DFT results

r2SCAN meta-GGA run on cubic Ni6BBi2 (Fm-3m) finished: bulk modulus = 148 GPa
r2SCAN meta-GGA run on tetragonal FeCuSb (P4/nmm), copper–iron anti-site defect pair, charge: 0 finished: energy to exchange two nearby atoms = 0.39 eV
r2SCAN+rVV10 run on melt-quenched amorphous SnO2-GeO2-ZnO (22 mol% GeO2 and 13 mol% ZnO, balance SnO2) (remark: a learned potential made the glass) finished: mean Born charge (Ge) = 3.61 e, mean Born charge (O) = -1.99 e, mean Born charge (Sn) = 4.07 e, mean Born charge (Zn) = 2.27 e
r2SCAN meta-GGA run on monoclinic Ca3Al2N4 (C2/c) finished: density = 3.21 g/cm³, energy above competing phases = -10 meV/atom, cohesive energy = 4.96 eV/atom [experiment: Ca3Al2N4 (monoclinic, second polymorph): density = 3.166 g/cm³ (single crystal, calculated from X-ray cell)]